DFT results

Compound  Space group  Theory  Result
Mg6 Pd5 Pt1  Cmmm  r²SCAN  ε$_{2}$ at 0.5 eV excluding the intraband (Drude) term 63; ε$_{2}$ at 0.75 eV excluding the intraband (Drude) term 26; ε$_{2}$ at 1 eV excluding the intraband (Drude) term 15; ε$_{2}$ at 1.25 eV excluding the intraband (Drude) term 10; ε$_{2}$ at 1.5 eV excluding the intraband (Drude) term 9.0; ε$_{2}$ at 2 eV excluding the intraband (Drude) term 9.4
Ag7 Al3 Ca2  P2/m  r²SCAN  ε$_{2}$ at 3 eV excluding the intraband (Drude) term 7.2; ε$_{2}$ at 5 eV excluding the intraband (Drude) term 4.7
Pd8 Pt4 Y1  I4/mmm  r²SCAN  ε$_{2}$ at 3 eV excluding the intraband (Drude) term 14; ε$_{2}$ at 5 eV excluding the intraband (Drude) term 4.9
Al2 Ba1 Ge2 Li2  R-3m  r²SCAN  ε$_{2}$ at 3 eV excluding the intraband (Drude) term 22; ε$_{2}$ at 5 eV excluding the intraband (Drude) term 5.8
Cu1 Zr3  P4/mmm  r²SCAN  ε$_{2}$ at 3 eV excluding the intraband (Drude) term 13; ε$_{2}$ at 5 eV excluding the intraband (Drude) term 10
Cu1 Nb2 S4  P3m1  r2SCAN+rVV10  ε$_{2}$ at 3 eV excluding the intraband (Drude) term 13; ε$_{2}$ at 5 eV excluding the intraband (Drude) term 9.8
Nb3 Ru1 Zr2  P6$_{3}$/mmc  r²SCAN  ε$_{2}$ at 3 eV excluding the intraband (Drude) term 21; ε$_{2}$ at 5 eV excluding the intraband (Drude) term 13
Sb1 Te5 Y6  C2/m  r2SCAN+rVV10  ε$_{2}$ at 3 eV excluding the intraband (Drude) term 4.5; ε$_{2}$ at 5 eV excluding the intraband (Drude) term 9.3
Ga1 Mg1 Pt2 Sr1  I-4m2  r²SCAN  ε$_{2}$ at 0.5 eV excluding the intraband (Drude) term 52; ε$_{2}$ at 0.75 eV excluding the intraband (Drude) term 29; ε$_{2}$ at 1 eV excluding the intraband (Drude) term 26; ε$_{2}$ at 1.25 eV excluding the intraband (Drude) term 25; ε$_{2}$ at 1.5 eV excluding the intraband (Drude) term 19; ε$_{2}$ at 2 eV excluding the intraband (Drude) term 13
Mg1 Pt14 Ti1  P4/mmm  r²SCAN  ε$_{2}$ at 0.5 eV excluding the intraband (Drude) term 146; ε$_{2}$ at 0.75 eV excluding the intraband (Drude) term 83; ε$_{2}$ at 1 eV excluding the intraband (Drude) term 51; ε$_{2}$ at 1.25 eV excluding the intraband (Drude) term 41; ε$_{2}$ at 1.5 eV excluding the intraband (Drude) term 48; ε$_{2}$ at 2 eV excluding the intraband (Drude) term 34
Bi1 Se4 Y5  C2/m  r2SCAN+rVV10  ε$_{2}$ at 0.5 eV excluding the intraband (Drude) term 66; ε$_{2}$ at 0.75 eV excluding the intraband (Drude) term 20; ε$_{2}$ at 1 eV excluding the intraband (Drude) term 8.5; ε$_{2}$ at 1.25 eV excluding the intraband (Drude) term 4.9; ε$_{2}$ at 1.5 eV excluding the intraband (Drude) term 3.7; ε$_{2}$ at 2 eV excluding the intraband (Drude) term 3.2
Ca2 Mg1 Rh3  P6$_{3}$/mmc  r²SCAN  ε$_{2}$ at 0.5 eV excluding the intraband (Drude) term 46; ε$_{2}$ at 0.75 eV excluding the intraband (Drude) term 45; ε$_{2}$ at 1 eV excluding the intraband (Drude) term 42; ε$_{2}$ at 1.25 eV excluding the intraband (Drude) term 21; ε$_{2}$ at 1.5 eV excluding the intraband (Drude) term 20; ε$_{2}$ at 2 eV excluding the intraband (Drude) term 19